Computed values

formula & space group & system & functional & remark & result \\
\hline
NaNd2OsO6 & P21/c & (001) surface, ending in half a plane of Nd over O, O, O, NaOs, O, O, O, 2 Nd and O, from the bulk band edges & DFT (r2SCAN) & 4f levels left out & surface ionization potential (IP) 2.9 eV \\
MnSc2SnO6 & R3 & (10-14) surface, ending in O over 2 O, from the bulk band edges & hybrid DFT (HSE06) & - & surface ionization potential (IP) 6.7 eV \\
(100) InAlSe₂ surface & P-1 & 14.8 Å thick film & HISS & - & surface ionization potential (IP) 5.3 eV \\
SrMgF₄ (strontium magnesium tetrafluoride) & Cmc2₁ & (100) face, top layer SrMgF₄, then SrMgF₄, from the bulk band edges & hybrid DFT (HSE06) & - & surface ionization potential (IP) 9.0 eV \\
KAsO₃ (potassium metaarsenate) & P2₁2₁2₁ & (001) face, top layer O, then K, from the bulk band edges & DFT (r2SCAN) & - & surface ionization potential (IP) 7.0 eV \\
(011) NaGe₃P₃ surface & Pmc2₁ & top layer Ge, then Na, from the bulk band edges & DFT (r2SCAN) & - & surface ionization potential (IP) 4.7 eV \\
(101) MgZn₂O₃ surface & Cc & top layer MgZn₂O₃, then MgZn₂O₃, from the bulk band edges & DFT (r2SCAN) & - & surface ionization potential (IP) 6.0 eV \\
orthorhombic ZnSiN2 & Pna21 & (110) surface & DFT (r2SCAN) & - & surface ionization potential (IP) 5.0 eV \\
(100) Ta₂MoO₆ surface & C2/m & top layer Mo, then O, from the bulk band edges & DFT (r2SCAN) & - & surface ionization potential (IP) 4.1 eV \\
BaS₃ (barium trisulfide) & P2₁2₁2 & (111) face, top layer S, then Ba, from the bulk band edges & hybrid DFT (HSE06) & - & surface ionization potential (IP) 5.1 eV \\
LaLuO3 & P3m1 & (11-20) surface, 3.7 Å film & DFT (PBEsol) & - & surface ionization potential (IP) 4.5 eV \\
SnInBiTe₄ & - & isolated sheet & TASK & doubtful & ionization potential (IP) 5.3 eV \\
(001) LaMnTeO₆ surface & C2/c & top layer half a layer of La, then O, from the bulk band edges & r²SCAN+U & - & surface ionization potential (IP) 3.3 eV \\
(100) MgAl₂Te₄ surface & I-4 & - & DFT (r2SCAN) & - & surface ionization potential (IP) 5.6 eV \\
(100) double perovskite Pb₂MgTeO₆ surface & Fm-3m & top layer half a layer of Pb₂O₂, then MgTeO₄, from the bulk band edges & DFT (r2SCAN) & - & surface ionization potential (IP) 6.4 eV \\
magnesiochromite (magnesium chromite) & - & (100) face, top layer half a layer of Cr, then 2 O, from the bulk band edges & r²SCAN+U & - & surface ionization potential (IP) 6.8 eV \\
(100) In₅PAs₂Sb₂ surface & Imm2 & 4.4 Å thick film & DFT (r2SCAN) & - & surface ionization potential (IP) 5.2 eV \\
(10-1) double perovskite Y₂CoMnO₆ surface & - & top layer O, then O and O, from the bulk band edges & r²SCAN+U & - & surface ionization potential (IP) 5.7 eV \\
NbVO5 & P21/m & (010) surface, 9.2 Å film & N12 & - & surface ionization potential (IP) 6.6 eV \\
NbCl₄ (niobium(IV) chloride) & C2/m & (100) face, top layer Cl, then Cl and 2 Cl, from the bulk band edges & hybrid DFT (HSE06) & - & surface ionization potential (IP) 7.1 eV \\
Bi2ZnF12 & P-1 & (001) surface, ending in F over F and F, from the bulk band edges & hybrid DFT (HSE06) & - & surface ionization potential (IP) 12.2 eV \\
(001) K₂NdP₂S₇ surface & P2₁/c & top layer KS, then P, from the bulk band edges & hybrid DFT (HSE06) & 4f levels left out & surface ionization potential (IP) 6.1 eV \\
Na₂UO₄ (sodium monouranate) & Pbam & (100) face, top layer O, then O and Na, from the bulk band edges & DFT (r2SCAN) & - & surface ionization potential (IP) 6.2 eV \\
(001) BaIn₂As₂ surface & P2/m & top layer Ba, then In, from the bulk band edges & hybrid DFT (HSE06) & - & surface ionization potential (IP) 3.5 eV \\
Ag₃PS₄ (silver orthothiophosphate) & Pmn2₁ & (100) face, top layer AgS, then AgPS₂, from the bulk band edges & DFT (r2SCAN) & - & surface ionization potential (IP) 5.6 eV \\
Ba2BiScO6 & Fm-3m & (100) surface, ending in BiScO4 over Ba2O2, from the bulk band edges & hybrid DFT (HSE06) & - & surface ionization potential (IP) 6.5 eV \\
(100) BaNd₂CoO₅ surface & Immm & top layer BaNd₂CoO₅, then BaNd₂CoO₅, from the bulk band edges & r²SCAN+U & 4f levels left out & surface ionization potential (IP) 3.4 eV \\
BaAlSnH & - & (11-20)-cut slab, thickness ≈ 11 Å, indices referred to the ordered cell & DFT (r2SCAN) & - & ionization potential (IP) 3.9 eV \\
NbSbF10 & P-1 & (010) surface, ending in F over F and F, from the bulk band edges & r²SCAN+rVV10 & - & surface ionization potential (IP) 10.9 eV \\
(001) Sr₂YbTaO₆ surface & P2₁/c & top layer 2 O, then YbTa, from the bulk band edges & DFT (r2SCAN) & - & surface ionization potential (IP) 5.3 eV \\
(001) Sr₂NiUO₆ surface & P2₁/c & top layer half a layer of Sr₂O₂, then 2 O, from the bulk band edges & hybrid DFT (HSE06) & - & surface ionization potential (IP) 4.4 eV \\
(101) BeInAl₂SiN₅ surface & P2₁ & - & DFT (r2SCAN) & - & surface ionization potential (IP) 5.3 eV \\